Calculated properties

Formula	Space group	System	Theory	Cleaving energy [J m-2]
HgI₂	No. 141	2D slab, 1-layer	PET-MAD-S 1.6+D3(BJ) (machine-learned potential)	0.24